Simulation summary

At the GGA-PBEsol level, TiMnIr (Imma) shows a unit cell volume of 168.6 Å³ and a number of atoms in the cell of 12.

According to r²SCAN, ThSn2O6 (Pca21) has a unit cell volume (Z = 4) of 466.9 Å³ and a volume per atom of 12.97 Å³.

According to rVV10, C4O6 (P21/c) has a unit cell volume of 222.8 Å³ and a number of atoms in the cell of 20.

At the HSE06+D3(BJ) level, Sb4Se4ICl3 (Cm) shows a unit cell volume (24 atoms) of 674.6 Å³.

According to r²SCAN+SOC, In2GeS (I-42d) has a unit cell volume of 444.4 Å³ and a number of formula units Z of 4.

According to MACE-MPA-0 (machine-learned potential), Pd6InSn (P-6m2) has a unit cell volume (Z = 1) of 132.5 Å³.

At the TPSS level, HfIr (P4/mmm) shows a unit cell volume of 34.37 Å³ and a number of formula units Z of 1.

At the PET-MAD-S 1.6 (machine-learned potential) level, SnSi2O6 (C2) shows a unit cell volume of 256.7 Å³ and a number of formula units Z of 2.

At the CHGNet 0.3.0 (machine-learned potential) level, ZrSiO4 (Cmmm) shows a unit cell volume of 126.5 Å³, a number of formula units Z of 2 and a volume per atom of 10.54 Å³.

At the GGA-PBEsol level, Rb3In2Sb2 (Immm) shows a unit cell volume (Z = 2) of 564.2 Å³.

According to r²SCAN, AgCuIn2S4 (P21) has a unit cell volume (Z = 2) of 365.0 Å³ and a volume per atom of 22.81 Å³.

According to HSE, In3AlS6 (I41/amd) has a unit cell volume of 1803 Å³ and a number of formula units Z of 8.

According to r²SCAN, CsLi3Cd2Se4 (Imm2) has a unit cell volume of 519.0 Å³ and a number of formula units Z of 2.

According to GGA-PBEsol, Li2PtO2 (Immm) has a unit cell volume of 103.8 Å³ and a number of formula units Z of 2.

According to GGA-PBEsol, TiCo2Ta (P4/mmm) (remark: not the ground state) has a unit cell volume of 53.26 Å³ and a number of formula units Z of 1.

According to r²SCAN+U, PrCuO3 (R-3c) has a unit cell volume (hexagonal axes, Z = 6) of 340.5 Å³.

At the HSEsol level, AlTlBi2 (I-42d) shows a unit cell volume (16 atoms) of 558.8 Å³.

At the r²SCAN+rVV10 level, Na3PaU2Se6 (C2/m) shows a unit cell volume of 621.8 Å³ and a number of formula units Z of 2.

According to GGA-PBEsol, MgCoO2 (Pmc21) (remark: not the ground state) has a unit cell volume (Z = 2) of 92.69 Å³.

At the PET-OMat-S (machine-learned potential) level, La2Cu2AsP (C2/m) shows a unit cell volume of 500.2 Å³ and a number of formula units Z of 4.

According to GGA-PBEsol, Ca2Ag6Zn (P-3m1) has a unit cell volume of 179.1 Å³, a number of atoms in the cell of 9 and a volume per atom of 19.90 Å³.

At the rVV10 level, MgCu4Al (F-43m) shows a unit cell volume of 337.0 Å³ and a number of atoms in the cell of 24.

At the r²SCAN level, CoTaMo4 (Cmmm) shows a unit cell volume (Z = 2) of 185.4 Å³.

At the r²SCAN+D3(BJ) level, Hf3S4Te2 (P3m1) shows a unit cell volume of 224.9 Å³, a number of atoms in the cell of 9 and a volume per atom of 24.99 Å³.

At the PET-OMAD-S (machine-learned potential) level, Al2B4N5As (R3) shows a unit cell volume (hexagonal axes, 36 atoms) of 326.5 Å³.

At the HSE level, CdZn2O3 (P3m1) shows a unit cell volume (Z = 1) of 79.67 Å³.

At the MACE-MPA-0 (machine-learned potential) level, Sn2Si6C7Ge (P3m1) shows a unit cell volume of 209.9 Å³ and a number of formula units Z of 1.

At the r²SCAN+rVV10 level, Rb2KGaBr4 (P2/m) shows a unit cell volume (Z = 1) of 289.1 Å³.

At the r²SCAN+rVV10 level, MoSn5Se2 (P-3m1) shows a unit cell volume of 400.3 Å³ and a number of atoms in the cell of 16.

According to GGA-PBE, Er3Ni2GeP (Pbcm) has a unit cell volume (Z = 4) of 511.8 Å³.

At the HSE level, NaLiMnI4 (I-4) shows a unit cell volume (14 atoms) of 594.2 Å³.

According to LDA, Mg5Pd (P4/mmm) has a unit cell volume (Z = 1) of 116.2 Å³ and a volume per atom of 19.36 Å³.